DFT results

- Al5CoTi [P4/mmm, no. 123]: EAM (force field) (remark: doubtful: it relaxed to a cell whose proportions differ from the given one's by over 8%) unit cell volume 120.7 Å³, number of formula units Z 1
- rock-salt BaO: OFR2 unit cell volume (8 atoms) 165.5 Å³, volume per atom 20.69 Å³
- CdSe [P42/mnm, no. 136]: HSE06 hybrid DFT unit cell volume (8 atoms) 243.7 Å³
- Ta3W13 [Amm2]: DFT (PBEsol) unit cell volume (32 atoms) 512.4 Å³
- pyrite-type SiO2: non-SCC DFTB (tight binding) unit cell volume (Z = 4) 83.85 Å³, volume per atom 6.987 Å³
- MgHg2Cl2 [P-3m1]: r²SCAN+rVV10 unit cell volume (Z = 1) 128.8 Å³
- LaMg2 [Fd-3m, no. 227]: r2SCAN meta-GGA unit cell volume (24 atoms) 676.9 Å³
- InCuCoNb [F-43m, no. 216]: DFT (PBEsol) unit cell volume 230.7 Å³, number of atoms in the cell 16, volume per atom 14.42 Å³
- VAuGa2 [P4/mmm]: r2SCAN meta-GGA unit cell volume (Z = 1) 60.78 Å³
- Mn4Co8Sn3Si [R-3m]: SevenNet-l3i5 (machine-learned potential) unit cell volume (hexagonal axes) 616.7 Å³, number of formula units Z 3, volume per atom 12.85 Å³
- FeCuAgF6 [C2/c, no. 15]: r²SCAN+U unit cell volume 496.1 Å³, number of atoms in the cell 36, volume per atom 13.78 Å³
- Ag4Au3Zn [C2/m]: r2SCAN meta-GGA unit cell volume (16 atoms) 271.5 Å³, volume per atom 16.97 Å³
- AuAgPd10 [P4/mmm, no. 123]: EAM (force field) unit cell volume (12 atoms) 180.7 Å³
- Sn5RhCa [P4/mmm, no. 123]: SevenNet-l3i5 (machine-learned potential) unit cell volume 172.6 Å³, number of formula units Z 1
- In5NiY3 [P-62m, no. 189]: DFT (PBEsol) unit cell volume 204.6 Å³, number of formula units Z 1, volume per atom 22.73 Å³
- Zr2BiNaO6 [R3, no. 146]: SevenNet-0 (machine-learned potential) unit cell volume (hexagonal axes) 424.5 Å³, number of formula units Z 3